{"formula": "CoSr₂O₃H", "sg": "Immm, No. 71", "xc": "rMS-RPBEl", "magnetic moment [μB per formula unit]": 0.45}
{"formula": "RhCa₂O₄", "sg": "I4/mmm, No. 139", "xc": "r²SCAN", "magnetic moment [μB per formula unit]": 1.03}
{"formula": "VZrN₂", "sg": "Pmmn, No. 59", "xc": "GGA-PBE", "remark": "another spin order may be lower", "magnetic moment [μB per formula unit]": 1.13}
{"formula": "FeRu5Al6", "sg": "Immm", "xc": "r²SCAN", "magnetic moment [μB per formula unit]": 0.00}
{"formula": "MnAgNa₂F₈", "sg": "Cmmm, No. 65", "xc": "r2SCAN+U", "magnetic moment [μB per formula unit]": 0.00}
{"formula": "GeC (germanium carbide)", "sg": "C2/m, No. 12", "xc": "r2SCAN+rVV10", "magnetic moment [μB per formula unit]": 0.00}
{"formula": "Rh₂RuGe₂", "sg": "P-3m1, No. 164", "xc": "r²SCAN", "magnetic moment [μB per formula unit]": 0.00}
{"formula": "HgCdF4", "sg": "P4/mmm", "xc": "r2SCAN+rVV10", "magnetic moment [μB per formula unit]": 0.00}
{"formula": "Ni₁₂FeTi₃", "sg": "P4/mmm, No. 123", "xc": "r²SCAN", "magnetic moment [μB per formula unit]": 0.00}
{"formula": "Li₄(C₆H₄BO₃)(C₆H₄O₃N)₃·4H₂O", "sg": "P1, No. 1", "xc": "r2SCAN+D4", "magnetic moment [μB per formula unit]": 0.00}
{"formula": "Ca₄Rb₃Cs₅Cl₁₆", "sg": "Pmc2₁, No. 26", "xc": "r2SCAN+rVV10", "magnetic moment [μB per formula unit]": 0.00}
{"formula": "BaHfCo4P4", "sg": "P4/mmm", "xc": "r²SCAN", "remark": "the magnetic order is undecided", "magnetic moment [μB per formula unit]": 0.00}
{"formula": "Ti₂S₃ (titanium(III) sulfide)", "sg": "C2/c, No. 15", "xc": "r²SCAN", "magnetic moment [μB per formula unit]": 0.00}
{"formula": "ScTe₃", "sg": "P-3m1, No. 164", "xc": "r2SCAN+D4", "magnetic moment [μB per formula unit]": 0.00}
{"formula": "gallium antimonide-I", "xc": "HSEsol", "magnetic moment [μB per formula unit]": 0.00}
{"formula": "TaVO₄", "sg": "I-4m2, No. 119", "xc": "HSE", "remark": "other calculations of this phase find no net moment", "magnetic moment [μB per formula unit]": 2.00}
{"formula": "GaTi₆Sb", "sg": "Amm2, No. 38", "xc": "r²SCAN", "magnetic moment [μB per formula unit]": 0.00}
{"formula": "L10 FeNi", "sg": "P4/mmm", "xc": "GGA-PBE", "magnetic moment [μB per formula unit]": 3.23}
{"formula": "TiNd₃Sb₅", "sg": "P6₃/mcm, No. 193", "xc": "r²SCAN", "remark": "4f moments left out", "magnetic moment [μB per formula unit]": 0.00}
{"formula": "Co₈FeHf₃", "sg": "R3m, No. 160", "xc": "r²SCAN", "magnetic moment [μB per formula unit]": 12.88}
{"formula": "LaIrSbO6", "sg": "P-31c", "xc": "GGA-PBEsol", "remark": "another spin order may be lower", "magnetic moment [μB per formula unit]": 1.00}
{"formula": "SrV2O6", "sg": "Pnma", "xc": "r2SCAN+U", "magnetic moment [μB per formula unit]": 0.00}
{"formula": "zircon-type yttrium orthovanadate", "xc": "r²SCAN", "magnetic moment [μB per formula unit]": 0.00}
{"formula": "CaCTeO₅", "sg": "Pbca, No. 61", "xc": "r2SCAN+rVV10", "magnetic moment [μB per formula unit]": 0.00}
{"formula": "ZrPbBa₂O₆", "sg": "P4/mbm, No. 127", "xc": "r²SCAN", "magnetic moment [μB per formula unit]": 0.00}
{"formula": "rock-salt vanadium monoxide", "sg": "Fm-3m, No. 225", "xc": "PBE0", "remark": "in its own antiferromagnetic order", "magnetic moment [μB per formula unit]": 0.00}
{"formula": "LaCaAsTe", "sg": "R3m, No. 160", "xc": "r2SCAN+rVV10", "magnetic moment [μB per formula unit]": 0.00}
{"formula": "Cr₂N (dichromium nitride)", "sg": "P-31m, No. 162", "xc": "r²SCAN", "magnetic moment [μB per formula unit]": 0.00}
{"formula": "Y7WMo8F48", "sg": "R-3", "xc": "r2SCAN+U", "remark": "the magnetic order is undecided", "magnetic moment [μB per formula unit]": 21.00}
{"formula": "V2W2O11", "sg": "Cmm2", "xc": "r2SCAN+U", "magnetic moment [μB per formula unit]": 0.00}
{"formula": "SnHfO₄", "sg": "P2/c, No. 13", "xc": "PBE0", "magnetic moment [μB per formula unit]": 0.00}
{"formula": "CsGe₈H", "sg": "P2/m, No. 10", "xc": "r²SCAN", "magnetic moment [μB per formula unit]": 0.00}